Computed values

compound  space group  theory  result
RhPoCl  C2/m, monoclinic  r2SCAN+rVV10  mean Bader basin volume (Rh) 17.5 Å³; mean Bader basin volume (Po) 30.5 Å³; mean Bader basin volume (Cl) 24.5 Å³
Au₂BaGeS₄  I222, orthorhombic  r2SCAN+rVV10  mean Bader basin volume (Ba) 27.8 Å³; mean Bader basin volume (Au) 25.8 Å³; mean Bader basin volume (Ge) 12.7 Å³; mean Bader basin volume (S) 26.3 Å³
chalcopyrite ZnGeP2  I-42d  DFT-r2SCAN  mean Bader basin volume (Zn) 14.4 Å³; mean Bader basin volume (Ge) 16.6 Å³; mean Bader basin volume (P) 24.3 Å³
Ba₃As₂O₆  P1̄, triclinic  DFT-r2SCAN  mean Bader basin volume (Ba) 24.6 Å³; mean Bader basin volume (As) 18.7 Å³; mean Bader basin volume (O) 16.1 Å³
Ba₂TiTe₄ (barium titanium telluride)  P2₁/m, monoclinic  r2SCAN+rVV10  mean Bader basin volume (Ba) 29.4 Å³; mean Bader basin volume (Ti) 12.3 Å³; mean Bader basin volume (Te) 48.1 Å³
CsH  Cmcm  r2SCAN+rVV10  mean Bader basin volume (Cs) 37.9 Å³; mean Bader basin volume (H) 18.5 Å³
Rb₃AsO₃S  P2₁/m, monoclinic  DFT-r2SCAN  mean Bader basin volume (Rb) 27.0 Å³; mean Bader basin volume (As) 9.5 Å³; mean Bader basin volume (O) 18.6 Å³; mean Bader basin volume (S) 36.4 Å³
intermetallic FePt₁₂Ga₃  P4/mmm, tetragonal  DFT-r2SCAN  mean Bader basin volume (Fe) 9.5 Å³; mean Bader basin volume (Pt) 16.5 Å³; mean Bader basin volume (Ga) 10.3 Å³
C₁₂H₃₂N₂O₉  C2, monoclinic  r2SCAN+rVV10  mean Bader basin volume (C) 7.7 Å³; mean Bader basin volume (H) 5.0 Å³; mean Bader basin volume (O) 15.9 Å³; mean Bader basin volume (N) 11.7 Å³
Zr₂Rh₃Si₄ (zirconium rhodium silicide)  Cmce, orthorhombic  DFT-r2SCAN  mean Bader basin volume (Zr) 13.7 Å³; mean Bader basin volume (Rh) 18.1 Å³; mean Bader basin volume (Si) 13.3 Å³
BaPdIn  C2/m  DFT-r2SCAN  mean Bader basin volume (Ba) 29.4 Å³; mean Bader basin volume (Pd) 26.2 Å³; mean Bader basin volume (In) 32.7 Å³
NiCaAsH₂  P6₃/mmc, hexagonal  DFT-r2SCAN  mean Bader basin volume (Ca) 12.4 Å³; mean Bader basin volume (Ni) 12.9 Å³; mean Bader basin volume (As) 22.5 Å³; mean Bader basin volume (H) 6.0 Å³
Y₂Fe₅C₄ (yttrium iron carbide)  Fmmm, orthorhombic  DFT-r2SCAN  mean Bader basin volume (Y) 13.7 Å³; mean Bader basin volume (Fe) 10.3 Å³; mean Bader basin volume (C) 10.5 Å³
C₄H₄N₄O₂  Pccn, orthorhombic  r2SCAN+rVV10  mean Bader basin volume (C) 8.0 Å³; mean Bader basin volume (H) 4.0 Å³; mean Bader basin volume (O) 14.4 Å³; mean Bader basin volume (N) 14.5 Å³
Rb₂Ag₂NpSe₄ (rubidium silver neptunium selenide)  C2/m, monoclinic  r2SCAN+rVV10  mean Bader basin volume (Rb) 27.7 Å³; mean Bader basin volume (Ag) 20.1 Å³; mean Bader basin volume (Np) 20.4 Å³; mean Bader basin volume (Se) 33.4 Å³
Ba₂AsTe₅  Cm, monoclinic  r2SCAN+rVV10  mean Bader basin volume (Ba) 29.1 Å³; mean Bader basin volume (As) 25.3 Å³; mean Bader basin volume (Te) 41.4 Å³
RbAgGa₂Br₈ (rubidium silver gallium bromide)  P3̄, trigonal  r2SCAN+rVV10  mean Bader basin volume (Rb) 31.1 Å³; mean Bader basin volume (Ag) 19.9 Å³; mean Bader basin volume (Ga) 12.8 Å³; mean Bader basin volume (Br) 36.9 Å³
CsAg₂MoBr₈ (cesium silver molybdenum bromide)  P1̄, triclinic  r2SCAN+U+rVV10  mean Bader basin volume (Cs) 40.0 Å³; mean Bader basin volume (Ag) 19.4 Å³; mean Bader basin volume (Mo) 15.0 Å³; mean Bader basin volume (Br) 35.7 Å³
C20H28N6O6S2  P-1  r2SCAN+rVV10  mean Bader basin volume (C) 10.1 Å³; mean Bader basin volume (H) 5.1 Å³; mean Bader basin volume (O) 16.8 Å³; mean Bader basin volume (N) 17.3 Å³; mean Bader basin volume (S) 5.1 Å³
PtSO4  Cc  r2SCAN+rVV10  mean Bader basin volume (Pt) 22.2 Å³; mean Bader basin volume (S) 3.7 Å³; mean Bader basin volume (O) 14.0 Å³
MnPt₆Ge (manganese platinum germanide)  P4/mmm, tetragonal  DFT-r2SCAN  mean Bader basin volume (Mn) 9.6 Å³; mean Bader basin volume (Pt) 16.5 Å³; mean Bader basin volume (Ge) 12.0 Å³
intermetallic Ca₄AuGa  C2/c, monoclinic  DFT-r2SCAN  mean Bader basin volume (Ca) 19.4 Å³; mean Bader basin volume (Au) 48.6 Å³; mean Bader basin volume (Ga) 61.0 Å³
Ba₃LaBi₂O₉ (barium lanthanum bismuth oxide)  P3̄m1, trigonal  DFT-r2SCAN  mean Bader basin volume (Ba) 25.2 Å³; mean Bader basin volume (La) 17.2 Å³; mean Bader basin volume (Bi) 13.2 Å³; mean Bader basin volume (O) 15.3 Å³
germanium(II) sulfide (GeS)  P4/m, tetragonal  r2SCAN+rVV10  mean Bader basin volume (Ge) 21.2 Å³; mean Bader basin volume (S) 27.3 Å³